Formula & Space group & Functional & ΔE_hull [meV/atom] & E_coh [eV/atom] & Density of states at the Fermi level [per eV per atom] & Band value of the electronic specific heat coefficient [mJ/(mol K²)] & Mass per unit volume [g/cc] \\
\hline
LaRu2Ga3 & P6/mmm & r2SCAN & 81 & 4.63 & 0.81 & 11.46 & 8.52 \\
Al5Sc3 & Cmcm & r2SCAN & 53 & 4.22 & 0.51 & 9.60 & 3.00 \\
Mg2Ni2Ga3 & C2/m & r2SCAN & 0.0 & 3.39 & 0.28 & 4.69 & 5.85 \\
MgNTi3 & Pm-3m & r2SCAN & 97 & 4.89 & 0.59 & 6.95 & 4.14 \\
K3MnS6Zr2 & C2/m & r2SCAN & 30 & 4.53 & 0.28 & 8.0 & 3.31 \\
AsCTiV & P6_3mc & r2SCAN & 0.0 & 5.80 & 0.20 & 1.92 & 6.19 \\
Ba2InZn6 & P-3m1 & r2SCAN & 122 & 1.91 & 0.46 & 9.81 & 6.26 \\
Cs3F6Li2 & I4/mmm & r2SCAN & 80 & 3.63 & 0.40 & 10.3 & 4.26 \\